Simulation summary

## Au-Pb compound AuPb2 [Pnma, No. 62]
r²SCAN results
density: 11.84 g/cm³
energy above competing phases: 40 meV/atom
cohesive energy: 3.06 eV/atom
states at Fermi level: 0.44 per eV per atom

## SrCaHf2O6 [Pmc21]
r²SCAN results
density: 7.31 g/cm³
energy above competing phases: 10 meV/atom
cohesive energy: 7.01 eV/atom

## calcium gold antimonide CaAuSb [P63mc, No. 186]
r2SCAN+rVV10 results
density: 8.15 g/cm³
cohesive energy: 3.85 eV/atom
states at Fermi level: 0.02 per eV per atom

## Au-In compound AuIn [Cmcm, No. 63]
r2SCAN+rVV10 results
density: 12.54 g/cm³
energy above competing phases: -22 meV/atom
cohesive energy: 3.50 eV/atom
states at Fermi level: 0.28 per eV per atom

## strontium mercury telluride SrHg6Te [Cmcm, No. 63]
r2SCAN+rVV10 results
density: 10.45 g/cm³
cohesive energy: 1.56 eV/atom
states at Fermi level: 0.19 per eV per atom

## URh2GaGe [P4/nmm]
r²SCAN results
density: 10.96 g/cm³
energy above competing phases: 19 meV/atom
cohesive energy: 5.33 eV/atom
states at Fermi level: 0.77 per eV per atom

## NaLuO2 [P63/mmc]
GGA-PBE results
density: 6.98 g/cm³
energy above competing phases: 20 meV/atom
cohesive energy: 5.63 eV/atom

## FeCrO4 [Cmmm]
r2SCAN+U results
density: 4.86 g/cm³
states at Fermi level: 0.07 per eV per atom

## K2 N2 O8 Ti5 [C2/m, No. 12]
r²SCAN results
density: 3.73 g/cm³
energy above competing phases: 32 meV/atom
cohesive energy: 6.14 eV/atom

## Cl5 Ge1 K1 [P4/m, No. 83]
r2SCAN+rVV10 results
density: 2.43 g/cm³
energy above competing phases: 200 meV/atom
cohesive energy: 2.94 eV/atom

## Tc2As3 [P-1]
r²SCAN results
density: 8.44 g/cm³
cohesive energy: 4.55 eV/atom
states at Fermi level: 0.31 per eV per atom

## barium copper sulfide BaCuS2 [P21/c, No. 14]
r²SCAN results
density: 4.85 g/cm³
cohesive energy: 4.21 eV/atom

## tantalum tungsten carbide TaW2C [I4/mmm, No. 139]
r2SCANh results
density: 16.79 g/cm³

## lanthanum scandium niobium oxide La2ScNbO7 [Imma, No. 74]
r²SCAN results
density: 5.77 g/cm³
energy above competing phases: 17 meV/atom
cohesive energy: 7.07 eV/atom

## potassium indium tin sulfide KInSn2S6 [C2/m, No. 12]
r2SCAN+rVV10 results
density: 3.99 g/cm³
energy above competing phases: 23 meV/atom
cohesive energy: 3.67 eV/atom
experiment: KInSn2S6 (trigonal, R-3m): density = 3.498 g/cm³ (X-ray density)

## lithium hexafluorosilicate (Li2SiF6) [P321, No. 150]
r²SCAN results
density: 2.99 g/cm³
energy above competing phases: -78 meV/atom
experiment: density = 2.914 g/cm³ (trigonal, X-ray density)

## strontium orthotitanate (Sr2TiO4) [P21/m, No. 11]
r²SCAN results
density: 4.11 g/cm³
cohesive energy: 6.08 eV/atom
experiment: Sr2TiO4 (I4/mmm): density = 4.7 g/cm³

## dibarium silicide (Ba2Si) [P63/mmc, No. 194]
GGA-PBE results
density: 4.57 g/cm³
energy above competing phases: 83 meV/atom
cohesive energy: 3.03 eV/atom
states at Fermi level: 0.18 per eV per atom

## Li-Pt-Al compound LiPt2Al [I4/mmm, No. 139]
r²SCAN results
density: 13.20 g/cm³
cohesive energy: 5.15 eV/atom
states at Fermi level: 0.167 per eV per atom

## zirconium tantalum carbide ZrTa4C5 [I4/m, No. 87]
GGA-PBE results
density: 12.62 g/cm³
energy above competing phases: 5 meV/atom
cohesive energy: 8.47 eV/atom
states at Fermi level: 0.30 per eV per atom

## lithium palladium fluoride Li2PdF6 [C2/m, No. 12]
r2SCAN+rVV10 results
density: 3.92 g/cm³
cohesive energy: 3.71 eV/atom
experiment: Li2PdF6 (Na2SnF6 type, P42/mnm): density = 4.02 g/cm³ (X-ray)

## NbPS [Immm]
GGA-PBE results
density: 5.27 g/cm³
energy above competing phases: 58 meV/atom
cohesive energy: 5.36 eV/atom
states at Fermi level: 0.64 per eV per atom
experiment: density = 5.29 g/cm³ (powder)

## potassium zinc hydride K3ZnH5 [I4/mcm, No. 140]
GGA-PBE results
density: 1.94 g/cm³
energy above competing phases: 0 meV/atom
cohesive energy: 1.90 eV/atom

## hafnium titanium nitride Hf2TiN4 [Imma, No. 74]
r²SCAN results
density: 8.83 g/cm³
energy above competing phases: 77 meV/atom
cohesive energy: 6.96 eV/atom